{"formula": "Ba₂NiTaO₆", "sg": "No. 225", "xc": "r²SCAN+U", "interband part of Im ε(ω) at a photon energy of 3 eV": 0.34, "interband part of Im ε(ω) at a photon energy of 5 eV": 0.78}
{"formula": "Ta₆AlGe", "sg": "No. 200", "xc": "DFT (r2SCAN)", "interband part of Im ε(ω) at a photon energy of 0.5 eV": 77, "interband part of Im ε(ω) at a photon energy of 0.75 eV": 52, "interband part of Im ε(ω) at a photon energy of 1 eV": 23, "interband part of Im ε(ω) at a photon energy of 1.25 eV": 23, "interband part of Im ε(ω) at a photon energy of 1.5 eV": 30, "interband part of Im ε(ω) at a photon energy of 2 eV": 26}
{"formula": "Sr₂GaSnP", "sg": "No. 11", "xc": "r²SCAN+rVV10", "interband part of Im ε(ω) at a photon energy of 3 eV": 9.4, "interband part of Im ε(ω) at a photon energy of 5 eV": 7.3}
{"formula": "Heusler Co₂TiSn", "sg": "No. 225", "xc": "DFT (r2SCAN)", "interband part of Im ε(ω) at a photon energy of 3 eV": 19, "interband part of Im ε(ω) at a photon energy of 5 eV": 9.9}
{"formula": "Sc₄GeAs₂S", "sg": "No. 10", "xc": "DFT (r2SCAN)", "interband part of Im ε(ω) at a photon energy of 3 eV": 11, "interband part of Im ε(ω) at a photon energy of 5 eV": 7.7}
{"formula": "NpB₂", "sg": "No. 191", "xc": "DFT (r2SCAN)", "interband part of Im ε(ω) at a photon energy of 0.5 eV": 53, "interband part of Im ε(ω) at a photon energy of 0.75 eV": 38, "interband part of Im ε(ω) at a photon energy of 1 eV": 36, "interband part of Im ε(ω) at a photon energy of 1.25 eV": 35, "interband part of Im ε(ω) at a photon energy of 1.5 eV": 27, "interband part of Im ε(ω) at a photon energy of 2 eV": 26}
{"formula": "La4Ag3Au2", "sg": "P-3m1", "xc": "DFT (r2SCAN)", "interband part of Im ε(ω) at a photon energy of 0.5 eV": 82, "interband part of Im ε(ω) at a photon energy of 0.75 eV": 54, "interband part of Im ε(ω) at a photon energy of 1 eV": 36, "interband part of Im ε(ω) at a photon energy of 1.25 eV": 24, "interband part of Im ε(ω) at a photon energy of 1.5 eV": 21, "interband part of Im ε(ω) at a photon energy of 2 eV": 14}
{"formula": "Ag₃PdF₈", "sg": "No. 166", "xc": "DFT (r2SCAN)", "interband part of Im ε(ω) at a photon energy of 3 eV": 1.7, "interband part of Im ε(ω) at a photon energy of 5 eV": 2.6}